{"formula": "FrAlHBr3", "sg": "P212121", "xc": "HSE06+D3", "total spin moment per formula unit [μB]": 0.00}
{"formula": "Co1 Cu5 Ni1", "sg": "C2/c, #15", "xc": "HISS", "remark": "another spin order may be lower", "total spin moment [μB per formula unit]": 2.87}